We ran r2SCAN on PdNi2InSb (P3m1) and found that its volume of the unit cell (5 atoms) is 81.76 Å³. When LiMgHgSb (F-43m) is calculated with LDA, the unit-cell volume is 327.4 Å³, the number of atoms in the cell is 16 and the volume per atom is 20.46 Å³.